First-principles data

Calculations on Sr4CaO5 (space group I4/m) with MACE-MPA-0 (machine-learned potential) (remark: without LO-TO splitting) yield a top zone-centre optical mode of 353 1/cm.